Calculated properties

orthorhombic AlCo2Cu2Rh (space group Imm2)
functional: vdW-DF
remark: doubtful: it includes the strain energy of another functional's geometry
ΔE_f: 0.0 eV per atom

hexagonal As7C8SbTa16 (space group P-6m2)
functional: DFT-r2SCAN
ΔE_f: -0.6 eV per atom

orthorhombic BeSiSr (space group Pnma)
functional: DFT (LDA)
remark: doubtful: it includes the strain energy of another functional's geometry
ΔE_f: -0.3 eV per atom

alpha-quartz GeO2 (space group P3121)
functional: PET-MAD (a learned potential that was trained on r2SCAN), at its own relaxed structure and not DFT's
ΔE_f: -1.8 eV per atom
experiment: formation enthalpy = -551 kJ/mol (hexagonal, 298 K)

La2YAu3O6 (space group C2/m)
functional: BLYP
remark: doubtful: it includes the strain energy of another functional's geometry
ΔE_f: -2.4 eV per atom

triclinic Al7BO28TiV7 (space group P1)
functional: DFT-HSE06
ΔE_f: -2.8 eV per atom

rhombohedral Cs2O12Te3Zr (space group R-3m)
functional: DFT-r2SCAN
ΔE_f: -1.8 eV per atom

MgZn7O8 (space group P3m1)
functional: LAK
remark: doubtful: it includes the strain energy of another functional's geometry
ΔE_f: -1.9 eV per atom